Simulation summary

- hexagonal Al2O5Zn2 (P63/mmc): DFT-r2SCAN cell volume 203.9 Å³, number of atoms in the cell 18
- cubic SeSi64 (P-43m): DFT-r2SCAN cell volume 1312 Å³, number of formula units Z 1
- tetragonal ordered BaMnAl2.5In0.5 (I4/mmm): DFT-r2SCAN cell volume 447.0 Å³, number of atoms in the cell 20, volume per atom 22.35 Å³
- orthorhombic Ca2Ge3LaPdPt2 (Amm2): PET-OMat-S (machine-learned potential) cell volume 372.7 Å³, number of formula units Z 2
- rhombohedral Al3IrMo3Pt (R3): r2SCAN+rVV10 cell volume (hexagonal axes, 24 atoms) 357.1 Å³
- rhombohedral Hg5S3Se2 (R3m): Stillinger-Weber (force field) cell volume (hexagonal axes) 788.1 Å³, number of formula units Z 3, volume per atom 26.27 Å³
- monoclinic GeN4Si2 (Cc): SevenNet-l3i5+D3(BJ) (machine-learned potential) cell volume 284.0 Å³, number of atoms in the cell 28, volume per atom 10.14 Å³
- Ca(NH3BH3)2(BH4)2 (Aea2): r2SCAN+rVV10 cell volume (Z = 4) 839.2 Å³, volume per atom 7.770 Å³
- InAl3N4 (P3m1): MACE-MPA-0 (machine-learned potential) cell volume 94.98 Å³, number of formula units Z 1
- SiCl3Br (Pmn21): r2SCAN+D3(BJ) cell volume (10 atoms) 300.4 Å³, volume per atom 30.04 Å³
- tetragonal La2O5Te2Ti2 (I4/mmm): DFT-r2SCAN cell volume (22 atoms) 428.8 Å³
- orthorhombic RbSb (P212121): DFT-r2SCAN cell volume 694.7 Å³, number of atoms in the cell 16, volume per atom 43.42 Å³